DFT results

| Crystal | Symmetry | Case | Method | Result | measured |
|---|---|---|---|---|---|
| zinc-blende InP | F-43m | on the r2SCAN+rVV10 structure | LC-ωPBE | calculated band gap 5.9 eV | band gap 1.35 eV (cubic (-43m)) |
| CuScSeS | C2/m | p-type carriers | HSE06+SOC | highest power factor normalised by the relaxation time at 300 K with a Seebeck coefficient of magnitude no less than 100 microvolts per K 3.1 ×10¹⁰ W/(m K² s); highest power factor normalised by the relaxation time at 600 K with a Seebeck coefficient of magnitude no less than 100 microvolts per K 30 ×10¹⁰ W/(m K² s) | - |